Q: What does DFT-r2SCAN give for amorphous Ni65Ti35 (remark: a learned potential made the glass; some cells are partly ordered)?
A: The electronic density of states at the Fermi energy is 0.76 per eV per atom and the bare band specific-heat coefficient γ_b is 2.2 ×10⁻⁴ k_B/K per atom.

Q: What does DFT-r2SCAN give for amorphous Mo50Si32Ta18 alloy (remark: a learned potential made the glass)?
A: The electronic density of states at the Fermi energy is 0.57 per eV per atom and the bare band specific-heat coefficient γ_b is 1.6 ×10⁻⁴ k_B/K per atom.

Task: estimate the DFT-r2SCAN result for SmCo4B4 in P42/n.
Answer: DOS at E_F 0.40 per eV per atom, bare linear specific-heat coefficient γ_b 8.37 mJ/(mol K²), density 7.77 g/cc and net non-4f magnetic moment 0.00 μB per formula unit

Q: What does DFT-r2SCAN give for amorphous Mo51Si49 (remark: a learned potential made the glass)?
A: The electronic density of states at the Fermi energy is 0.54 per eV per atom and the bare band specific-heat coefficient γ_b is 1.6 ×10⁻⁴ k_B/K per atom.

Task: estimate the DFT-r2SCAN result for amorphous B23Mo21Ni56 alloy (remark: a learned potential made the glass).
Answer: electronic density of states at the Fermi energy 0.70 per eV per atom and bare band specific-heat coefficient γ_b 2.0 ×10⁻⁴ k_B/K per atom

Task: estimate the DFT-r2SCAN result for amorphous Ni54Si34B12 (remark: a learned potential made the glass).
Answer: electronic density of states at the Fermi energy 0.33 per eV per atom and bare band specific-heat coefficient γ_b 0.93 ×10⁻⁴ k_B/K per atom

Task: estimate the DFT-r2SCAN result for amorphous Cu0.5Mo0.5 alloy (remark: a learned potential made the glass; the alloy has partly unmixed; some cells are partly ordered).
Answer: electronic density of states at the Fermi energy 0.62 per eV per atom and bare band specific-heat coefficient γ_b 1.8 ×10⁻⁴ k_B/K per atom

Task: estimate the DFT-r2SCAN result for amorphous W59Cu41 (remark: a learned potential made the glass).
Answer: electronic density of states at the Fermi energy 0.58 per eV per atom and bare band specific-heat coefficient γ_b 1.7 ×10⁻⁴ k_B/K per atom

Task: estimate the DFT-r2SCAN result for amorphous W70Si30 (remark: a learned potential made the glass).
Answer: electronic density of states at the Fermi energy 0.52 per eV per atom and bare band specific-heat coefficient γ_b 1.4 ×10⁻⁴ k_B/K per atom

Q: What does DFT-r2SCAN give for amorphous Ir18Ni64P18 alloy (remark: a learned potential made the glass)?
A: The electronic density of states at the Fermi energy is 0.94 per eV per atom and the bare band specific-heat coefficient γ_b is 2.6 ×10⁻⁴ k_B/K per atom.

Task: estimate the DFT-r2SCAN result for amorphous B38W62 alloy (remark: a learned potential made the glass).
Answer: electronic density of states at the Fermi energy 0.40 per eV per atom and bare band specific-heat coefficient γ_b 1.14 ×10⁻⁴ k_B/K per atom

Task: estimate the r2SCAN+U result for CeAm2O4 in Pbam.
Answer: DOS at E_F 1.13 per eV per atom, bare linear specific-heat coefficient γ_b 18.69 mJ/(mol K²), density 10.2 g/cc and D(E_F) with spin-orbit interaction 0.93 per eV per atom

Q: What does DFT-r2SCAN give for amorphous W57B31Mo12 (remark: a learned potential made the glass)?
A: The electronic density of states at the Fermi energy is 0.46 per eV per atom and the bare band specific-heat coefficient γ_b is 1.3 ×10⁻⁴ k_B/K per atom.

Q: What does r2SCAN+U give for CoAm2O4 in P-1?
A: The DOS at E_F is 0.40 per eV per atom, the bare linear specific-heat coefficient γ_b is 6.51 mJ/(mol K²), the density is 11.02 g/cc, the DFT+SOC formation energy is -2.619 eV per atom and the D(E_F) with spin-orbit interaction is 0.63 per eV per atom.

Q: What does DFT-r2SCAN give for amorphous Zr60B26Ta14 (remark: a learned potential made the glass)?
A: The electronic density of states at the Fermi energy is 0.78 per eV per atom and the bare band specific-heat coefficient γ_b is 2.2 ×10⁻⁴ k_B/K per atom.

Q: What does DFT-r2SCAN give for amorphous Ca0.4Zr0.4Cu0.2 alloy (remark: a learned potential made the glass; the alloy has partly unmixed)?
A: The electronic density of states at the Fermi energy is 0.99 per eV per atom and the bare band specific-heat coefficient γ_b is 2.8 ×10⁻⁴ k_B/K per atom.